Computed values

According to r2SCAN, Ca2CuO3 in Immm (under uniaxial strain of -2% in the [100] direction) has a lowest optical phonon at the zone centre (negative if imaginary) of 164.1 cm⁻¹.
According to r2SCAN, B3PAsSb in P3m1 (at 4 GPa) has a lowest optical phonon at the zone centre (negative if imaginary) of 107.4 cm⁻¹, a mean lattice thermal conductivity at 300 K of 219.5 W/(m K), a lattice thermal conductivity across the c axis at 300 K of 268.7 W/(m K), a lattice thermal conductivity along the c axis at 300 K of 121.3 W/(m K) and a mean lattice thermal conductivity at 300 K with a single isotope of each element of 258.5 W/(m K).
At the PBEsol level, Co6In5Al in Cmmm shows a lowest optical phonon at the zone centre (negative if imaginary) of 88.02 cm⁻¹.
At the PBEsol level, GaB2P3 in P3m1 shows a lowest optical phonon at the zone centre (negative if imaginary) of 103.2 cm⁻¹.
According to PBEsol, ScCoZn in Imma has a lowest optical phonon at the zone centre (negative if imaginary) of 73.56 cm⁻¹.
According to PET-OMat-S (machine-learned potential), Y2Sc2Ge2N in I4/mmm has a lowest optical phonon at the zone centre (negative if imaginary) of 98.94 cm⁻¹.
At the PBEsol level, Ba2NF in R-3m (at 8 GPa) shows a lowest optical phonon at the zone centre (negative if imaginary) of 78.04 cm⁻¹.
At the PBEsol level, Pt5Ga in P-62m shows a lowest optical phonon at the zone centre (negative if imaginary) of 55.90 cm⁻¹.
At the GFN1-xTB (tight binding) level, rhombohedral MoS2 (at 2 GPa) (remark: doubtful: it relaxed to a cell whose proportions differ from the given one's by over 8%) shows a lowest optical phonon at the zone centre (negative if imaginary) of 245.0 cm⁻¹.
According to LDA, NbHgI4 in C2/m (remark: doubtful: it relaxed to a cell whose proportions differ from the given one's by over 8%) has a lowest optical phonon at the zone centre (negative if imaginary) of 40.85 cm⁻¹.
According to rVV10, TeO2 in Pmc2_1 has a lowest optical phonon at the zone centre (negative if imaginary) of -48.15 cm⁻¹.
At the WC level, TlRbHgTe in F-43m shows a lowest optical phonon at the zone centre (negative if imaginary) of 36.08 cm⁻¹, an onset of strong absorption (10 per μm) of 1.457 eV, a reflectance at 589 nm of 46.37 %, a refractive index at 589 nm of 4.047, an extinction coefficient at 589 nm of 2.171 and a refractive index at 193 nm of 0.881.
According to PBEsol, YV2Ge2 in I4/mmm has a lowest optical phonon at the zone centre (negative if imaginary) of 133.2 cm⁻¹.
At the MACE-MPA-0 (machine-learned potential) level, Cr3Mo2WB6 in C2 shows a lowest optical phonon at the zone centre (negative if imaginary) of 162.2 cm⁻¹.
According to PBEsol, Mg2SiO4 in I-42d (at 6 GPa) has a lowest optical phonon at the zone centre (negative if imaginary) of 160.9 cm⁻¹, a mean electronic relative permittivity of 2.873, a long-wavelength refractive index (mean over directions) of 1.695 and a birefringence (extraordinary less ordinary index) of -0.023. Measurements on Mg2SiO4 (forsterite) at ambient pressure find a refractive index of 1.67 (at 589 nm, single value for birefringent crystal). Measurements on Mg2SiO4 (forsterite, Pnma) at ambient pressure find a size of the birefringence of 0.035 (at 589 nm).
At the PET-OMat-S (machine-learned potential) level, Rb2K2ZnP2 in R-3m shows a lowest optical phonon at the zone centre (negative if imaginary) of 44.54 cm⁻¹.
At the HSE06 level, SnSe2O6 in P2_1/c shows a lowest optical phonon at the zone centre (negative if imaginary) of 30.23 cm⁻¹.
According to PBEsol, LaTiAlGe2 in I-4m2 has a lowest optical phonon at the zone centre (negative if imaginary) of 116.4 cm⁻¹.
According to PBEsol, HfNiZn2 in F-43m has a lowest optical phonon at the zone centre (negative if imaginary) of 143.4 cm⁻¹.
At the HSE06 level, NbMnFe in Imma (remark: doubtful: a missing or small moment may come from starting with too little spin, or none) shows a lowest optical phonon at the zone centre (negative if imaginary) of -53.35 cm⁻¹.
At the rev-vdW-DF2 level, cinnabar-type HgO shows a lowest optical phonon at the zone centre (negative if imaginary) of 38.69 cm⁻¹ and a lattice thermal conductivity across the c axis at 300 K of 1.212 W/(m K).
According to MACE-MPA-0 (machine-learned potential), Cu2As in Fm-3m (with the lattice vectors of Rh2As) has a lowest optical phonon at the zone centre (negative if imaginary) of 114.2 cm⁻¹.
According to r2SCAN+D3(BJ), C16H8N2 in P-1 (at 2 GPa) has a lowest optical phonon at the zone centre (negative if imaginary) of 76.42 cm⁻¹.
According to PBEsol, Al5N2As3 in R3m has a lowest optical phonon at the zone centre (negative if imaginary) of 49.10 cm⁻¹.